{"formula": "CuBSeS", "sg": "Cc", "xc": "DD-RSH-CAM with spin-orbit coupling", "calculated smallest vertical gap relative to the band gap E_g, both from DD-RSH-CAM [eV]": 0.00}
{"formula": "O3-type NaCrS2", "sg": "R-3m", "xc": "r2SCAN", "Curie temperature (Tc) [K]": 33, "magnetic transition temperature from mean-field theory (MFT) [K]": 147, "Curie–Weiss θ [K]": 147, "width of the magnon spectrum [meV]": 43, "experiment": "Curie-Weiss temperature 37 K"}
{"formula": "Ni6Ge2As", "sg": "P-62m", "xc": "r2SCAN", "Ni-3d N(E_F) per eV per Ni atom": 0.22, "Ge-4s N(E_F) per eV per Ge atom": 0.038, "Ge-4p N(E_F) per eV per Ge atom": 0.17, "As-4s N(E_F) per eV per As atom": 0.019, "As-4p N(E_F) per eV per As atom": 0.14}
{"formula": "Mg7NiO8", "sg": "P4/mmm", "xc": "r2SCAN+U", "B_0 [GPa]": 171}
{"formula": "Cu2ZnSiSe4", "sg": "Pmn21", "case": "positive charge carriers (holes)", "xc": "r2SCAN+SOC", "remark": "The undoped crystal's own electrons and holes change the coefficient by 10 μV/K or more up to 10¹⁸ per cm³ at 900 K, and the second set's often at heavier doping and lower temperature too. Those values hang on the gap, and on giving electrons and holes the same relaxation time. r2SCAN usually makes a gap too narrow. HSE06 gives these bands a gap of 1.64 eV", "S (900 K, doping 1e+18 cm⁻³) [μV/K]": 560, "S (900 K, doping 1e+19 cm⁻³) [μV/K]": 480, "S (900 K, doping 1e+20 cm⁻³) [μV/K]": 293, "S (900 K, doping 1e+21 cm⁻³) [μV/K]": 146}
{"formula": "VRh6Ir2", "sg": "C2/m", "xc": "r2SCAN", "volume [A^3/atom]": 13.8}
{"formula": "CuAuAl4", "sg": "P4/mmm", "case": "(001) surface plane, outermost layer a half-occupied layer of Au, subsurface 2 Al", "xc": "r2SCAN", "half the trace of the surface stress tensor (tensile positive) [N/m]": 0.0}
{"formula": "TiNb2CN2", "sg": "P3m1", "xc": "r2SCAN", "softest optical mode frequency at q = 0 (negative if unstable) [cm^-1]": 136.9}
{"formula": "α-ThCl4", "case": "calculated at 300 K", "xc": "r2SCAN+rVV10", "cubic-to-harmonic force ratio in percent at classical thermal displacements": 17, "percentage contribution of four-phonon processes to the scattering of heat-carrying phonons": 7, "percentage of lattice thermal conductivity from wave-like tunnelling": 7}
{"formula": "R-3m sodium yttrium sulfide (0001) grown on I4/mmm Ba4As2O(001), lattice match 2", "xc": "r2SCAN+rVV10", "interfacial work of separation [J m-2]": 0.872, "shortest nearest-neighbour distance across the interface [Å]": 2.68, "interface dipole Δ [eV]": -2.22}
{"formula": "CoIr7", "sg": "Fm-3m", "xc": "r2SCAN", "remark": "without LO-TO splitting", "highest phonon wavenumber at q = 0 (without LO–TO splitting) [cm^-1]": 208}
{"formula": "Pt2AuB", "sg": "R3m", "xc": "r2SCAN", "V_zz(B) [×10²¹ V/m²]": 0.53, "η_Q(B)": 0.00, "B quadrupolar coupling constant C_Q (absolute value) [MHz]": 0.520, "maximum boron nuclear quadrupole resonance (NQR) frequency [MHz]": 0.260}
{"formula": "Zr2Co2Ni", "sg": "Immm", "case": "biaxially strained by -0.8% in the (001) plane", "xc": "PBEsol", "calculated energy band gap [eV]": 0.00}
{"formula": "tetragonal SrHfO3", "case": "biaxially strained by +2% in the (001) plane", "xc": "PBEsol", "volume [A^3/atom]": 13.9}
{"formula": "Pd4Cu3Ge", "sg": "I4/mmm", "xc": "LDA", "remark": "doubtful: it includes the strain energy of another functional's geometry", "ΔE_f [eV atom⁻¹]": -0.27}
{"formula": "CoAgCu4", "sg": "Amm2", "case": "m/n superlattice, m = 1, n = 1", "xc": "EAM (force field)", "θ_D from elastic constants [K]": 246.1}